DFT results

K3NaB2O6 (P-3m1) by DFT (r2SCAN) -> electron effective mass in the ab plane 6.3 m0
MnEuSrO4 (I4mm) by r2SCAN+U -> wavelength of the reflectance dip 580 nm, reflectance at the dip minimum 11 %